Simulation summary

HfSn intermetallic (No. 198)
functional: PBEsol+SOC
superconducting temperature at other mu star (0.10): 6.6 K
superconducting temperature at other mu star (0.16): 4.5 K

maslovite (BiPtTe)
functional: DFT-r2SCAN
superconducting temperature at other mu star (0.10): 0.68 K
superconducting temperature at other mu star (0.16): 0.14 K

lanthanum osmium germanide LaOsGe3 (No. 107)
functional: PBEsol+SOC
superconducting temperature at other mu star (0.10): 0.38 K
superconducting temperature at other mu star (0.16): 0.00 K

cubic Laves phase LaIr2
functional: PBEsol+SOC
superconducting temperature at other mu star (0.10): 1.1 K
superconducting temperature at other mu star (0.16): 0.28 K

BaPt2Ga4 (Immm)
functional: DFT-r2SCAN
superconducting temperature at other mu star (0.10): 0.46 K
superconducting temperature at other mu star (0.16): 0.00 K